PbAu2O4 (space group I41/a) / MACE-MPA-0 (machine-learned potential) / volume of the unit cell: 408.8 Å³ / number of formula units Z: 4
Zr<sub>2</sub>HfN<sub>3</sub> (space group I4/mmm, No. 139) / PET-MAD-S 1.6 (machine-learned potential) / volume of the unit cell: 143.9 Å³ / number of atoms in the cell: 12 / volume per atom: 11.99 Å³
(NH4)3RbSn4Cl12 (space group P1) / DFT (r2SCAN) / volume of the unit cell: 685.4 Å³ / number of atoms in the cell: 32 / volume per atom: 21.42 Å³
SnO (space group F-43m) / SCAN / volume of the unit cell (Z = 4): 159.4 Å³
NiPt<sub>2</sub>Ir<sub>3</sub> (space group C2/m, No. 12) / DFT (r2SCAN) / volume of the unit cell (12 atoms): 168.3 Å³ / volume per atom: 14.03 Å³
BeTe (space group F-43m) / r2SCAN+rVV10 / volume of the unit cell (Z = 4): 179.3 Å³
AlGa<sub>2</sub>Sb<sub>3</sub> (space group P3m1, No. 156) / DFT (PBEsol) / volume of the unit cell: 173.0 Å³ / number of formula units Z: 1 / volume per atom: 28.83 Å³
CoAg<sub>2</sub>Na<sub>3</sub>O<sub>4</sub> (space group Pmn2<sub>1</sub>, No. 31) / PBE+U / volume of the unit cell (20 atoms): 284.8 Å³